Calculated properties

Cl6Li2Np (P4_2/mnm)
functional: r2SCAN+U
shortest Li–Cl bond length: 2.58 Å
shortest Np–Cl bond length: 2.61 Å

CdMnPoO6 (P-31c)
functional: r2SCAN meta-GGA
shortest Mn–O bond length: 1.89 Å
shortest Po–O bond length: 2.05 Å
shortest Cd–O bond length: 2.32 Å

CaGaPt2Zn (I-4m2)
functional: r2SCAN meta-GGA
shortest Pt–Ga bond length: 2.54 Å
shortest Pt–Zn bond length: 2.54 Å
shortest Ca–Pt bond length: 3.15 Å

BeEuO5Sm2 (P2_1/c)
functional: r2SCAN meta-GGA
shortest Be–O bond length: 1.61 Å
shortest Sm–O bond length: 2.33 Å
shortest Eu–O bond length: 2.55 Å

Ca2Pt2Sn (Immm)
functional: r2SCAN meta-GGA
Pt–Pt nearest-neighbor distance: 2.68 Å
shortest Pt–Sn bond length: 2.70 Å
shortest Ca–Pt bond length: 3.07 Å

Ag9Au2Sn (P4/mmm)
functional: r2SCAN meta-GGA
Ag–Ag nearest-neighbor distance: 2.89 Å
shortest Ag–Au bond length: 2.89 Å
shortest Ag–Sn bond length: 2.95 Å

O5Ta2 (Pbam)
functional: r2SCAN meta-GGA
shortest Ta–O bond length: 1.81 Å

Mn6Ga2N (P4/mmm)
functional: r2SCAN meta-GGA
shortest Mn–N bond length: 1.99 Å
shortest Mn–Ga bond length: 2.71 Å

Ga2NbTi3 (P4/mmm)
functional: r2SCAN meta-GGA
shortest Ti–Ga bond length: 2.73 Å
shortest Ti–Nb bond length: 2.80 Å

CdMg2Se3 (Cc)
functional: r2SCAN+rVV10
shortest Mg–Se bond length: 2.56 Å
shortest Cd–Se bond length: 2.64 Å

Rh2Ta (Pnma)
functional: r2SCAN meta-GGA
shortest Ta–Rh bond length: 2.60 Å

AmTe2Tl (R-3m)
functional: r2SCAN+rVV10
shortest Am–Te bond length: 3.14 Å
shortest Tl–Te bond length: 3.43 Å

Chevrel-phase Mo6S8Th
functional: r2SCAN meta-GGA
shortest Mo–S bond length: 2.41 Å
shortest Th–S bond length: 2.77 Å

AgAuPt2 (C2/m)
functional: r2SCAN meta-GGA
Ag–Ag nearest-neighbor distance: 2.78 Å
Au–Au nearest-neighbor distance: 2.78 Å
Pt–Pt nearest-neighbor distance: 2.78 Å

Bi2K2O6Pb (C2/m)
functional: r2SCAN meta-GGA
shortest Pb–O bond length: 2.07 Å
shortest Bi–O bond length: 2.22 Å
shortest K–O bond length: 2.70 Å

NpO6Rb2Y2 (C2/m)
functional: r2SCAN meta-GGA
shortest Np–O bond length: 2.23 Å
shortest Y–O bond length: 2.27 Å
shortest Rb–O bond length: 2.98 Å

CuSi2SrZn (I-4m2)
functional: r2SCAN meta-GGA
Si–Si nearest-neighbor distance: 2.41 Å
shortest Cu–Si bond length: 2.49 Å
shortest Zn–Si bond length: 2.49 Å
shortest Sr–Si bond length: 3.21 Å

C10H7Cu3I2N2S (C2/m)
functional: r2SCAN+rVV10
shortest Cu–I bond length: 2.56 Å

Se4SnSr2 (P2_1/m)
functional: r2SCAN+rVV10
shortest Sn–Se bond length: 2.50 Å
shortest Sr–Se bond length: 3.11 Å

O16P4Sb3V (Pm)
functional: r2SCAN+U
shortest P–O bond length: 1.51 Å
shortest V–O bond length: 1.88 Å
shortest Sb–O bond length: 1.95 Å

SrCdSn2Cl8 (P-1)
functional: r2SCAN+rVV10
shortest Sn–Cl bond length: 2.63 Å
shortest Cd–Cl bond length: 2.64 Å
shortest Sr–Cl bond length: 2.86 Å

K2InSb (Pbcm)
functional: r2SCAN+rVV10
In–In nearest-neighbor distance: 2.96 Å
shortest In–Sb bond length: 2.97 Å
shortest K–Sb bond length: 3.55 Å

CaDyReH6 (F-43m)
functional: r2SCAN meta-GGA
shortest Re–H bond length: 1.77 Å
shortest Ca–H bond length: 2.53 Å
shortest Dy–H bond length: 2.53 Å

Rb3S4Se (C2/m)
functional: r2SCAN+rVV10
S–S nearest-neighbor distance: 2.05 Å
shortest Se–S bond length: 2.47 Å
shortest Rb–S bond length: 3.32 Å

Cu2F7Rb3 (I4/mmm)
functional: r2SCAN meta-GGA
shortest Cu–F bond length: 1.93 Å
shortest Rb–F bond length: 2.83 Å

BaCdCs2I6 (Fm-3m)
functional: r2SCAN+rVV10
shortest Cd–I bond length: 2.95 Å
shortest Ba–I bond length: 3.31 Å
shortest Cs–I bond length: 4.43 Å

SnTe4Zr (Cmc2_1)
functional: r2SCAN+rVV10
Te–Te nearest-neighbor distance: 2.73 Å
shortest Sn–Te bond length: 2.83 Å
shortest Zr–Te bond length: 2.99 Å

CoGa5Ir4 (P4/mmm)
functional: r2SCAN meta-GGA
shortest Co–Ga bond length: 2.50 Å
shortest Ir–Ga bond length: 2.60 Å

Au3PtSn6 (P2_1/c)
functional: r2SCAN meta-GGA
shortest Pt–Sn bond length: 2.67 Å
shortest Au–Sn bond length: 2.72 Å

As3Cs5Si (Pnma)
functional: r2SCAN+rVV10
shortest Si–As bond length: 2.29 Å
shortest Cs–As bond length: 3.55 Å
Cs–Cs nearest-neighbor distance: 3.71 Å

Br4Cl2Rb2Zr (I4/mmm)
functional: r2SCAN+rVV10
shortest Zr–Cl bond length: 2.45 Å
shortest Zr–Br bond length: 2.63 Å
shortest Rb–Br bond length: 3.67 Å

Cs2O12U3W (C2/m)
functional: r2SCAN+U
shortest W–O bond length: 1.91 Å
shortest U–O bond length: 2.05 Å
shortest Cs–O bond length: 3.34 Å